First-principles data

[DFT-PBEsol] Rh4Co (I4/m) (remark: another spin order may be lower): magnetic moment = 1.96 μB/formula unit
[r2SCAN+rVV10] trigonal Ce3BiTe2 (P-3m1, No. 164): total magnetic moment = 1.0 μB per formula unit
[DFT-r2SCAN] cubic Mg2NiGa (Fm-3m, No. 225): net magnetic moment = 0.00 μB/formula unit
[DFT-PBEsol] hexagonal MnNiGe (P6_3/mmc, No. 194) (remark: other calculations of this phase find no net moment): net magnetic moment = 2.62 μB/formula unit
[DFT-r2SCAN] MgTa2Mn (C2/m): M_tot = 0.00 μB per formula unit
[DFT-r2SCAN] Ti4Pt3Cu4 (Immm): net magnetic moment = 0.00 μB/formula unit
[DFT-r2SCAN] tetragonal Mg8In (I4/mmm, No. 139): M_tot = 0.00 μB per formula unit
[DFT-PBE] hexagonal Y3NiAlS7 (P6_3, No. 173) (remark: not the ground state; doubtful): total magnetic moment = 0.06 μB/formula unit
[HSE06+D3] In2Ge3Sb2 (Pc): magnetic moment per formula unit = 0.00 μB
[r2SCAN+rVV10] double half-Heusler Ti2Ni2InSb: total spin moment = 0.00 μB/formula unit
[r2SCAN+U] orthorhombic LiAgPuO4 (Imma, No. 74): magnetic moment per formula unit = 2.00 μB
[DFT-r2SCAN] NiAs-type PdSb: total magnetic moment = 0.00 μB per formula unit